Crystal; Symmetry; Method; Direct absorption onset at α = 1 μm⁻¹ [eV]; Theoretical offset of the absorption onset above the band gap [eV]; Direct absorption onset at α = 10 μm⁻¹ [eV]; Direct-transition absorption coefficient α(589 nm) [per μm]; Ideal solar cell efficiency for a 0.5 μm thick absorber with direct absorption only [%]
In₂HfF₆; C2/m; r2SCAN+rVV10 shifted to the HSE06 gap; 3.74; 0.50; 3.74; 0.00; 0.4
KLi₃Fe(C₂O₄)₃; C2/c; r2SCAN+U shifted to the HSE06 gap; 4.19; 1.42; 5.71; 0.00; 1.7
GdY(PO4)2; I-4m2; r2SCAN shifted to the HSE06 gap; 7.90; 0.15; 9.35; 0.00; 0.0
C₂₄H₂₂Na₂O₁₂P₄; P-1; r2SCAN+rVV10 shifted to the HSE06 gap; 3.80; 0.02; 3.94; 0.00; 0.3
MgSn(PO4)2; C2/m; r2SCAN shifted to the HSE06 gap; 5.90; 0.95; 6.58; 0.00; 0.0
ThVO₄Cl; C2/m; r2SCAN shifted to the HSE06 gap; 4.47; 0.45; 4.71; 0.00; 0.0
CuGeF₆; P-1; r2SCAN shifted to the HSE06 gap; 4.84; 0.08; 4.84; 0.00; 0.0
12R-PbI2; R-3m; r2SCAN+rVV10 shifted to the HSE06 gap; 3.25; 0.31; 3.77; 0.00; 3.1
C₁₆H₁₇IO₃; P-1; r2SCAN+rVV10 shifted to the HSE06 gap; 4.32; 0.01; 5.07; 0.00; 0.0
BiPO₄; Pmn2₁; r2SCAN shifted to the HSE06 gap; 4.91; 0.15; 5.17; 0.00; 0.0
BiCrO₃; P2₁/c; r2SCAN+U shifted to the HSE06 gap; 3.02; 0.16; 3.56; 0.00; 4.2
Sr₃MgCoO₆; C2/c; r2SCAN+U shifted to the HSE06 gap; 3.25; 0.18; 3.53; 0.00; 2.4